DFT results

BeHfF6 in R-3; rev-vdW-DF2; unit cell volume (hexagonal axes) 289.2 Å³; number of atoms in the cell 24; volume per atom 12.05 Å³
antiperovskite Mg3AsN in Pm-3m; r2SCAN+rVV10; volume of the conventional unit cell 73.80 Å³; number of atoms in the cell 5
C30H30N8O6 in P-1; r2SCAN+rVV10; volume of the conventional unit cell (Z = 1) 677.8 Å³
Pb2RuNbO6 in I4/m; GGA-PBE; unit cell volume (20 atoms) 260.8 Å³; volume per atom 13.04 Å³